DFT results

compound  space group  theory  interband ε2 (0.5 eV)  interband ε2 (0.75 eV)  interband ε2 (1 eV)  interband ε2 (1.25 eV)  interband ε2 (1.5 eV)  interband ε2 (2 eV)
Ca₄In₂N  I4₁/amd  r²SCAN  3.0  5.0  9.6  16  15  18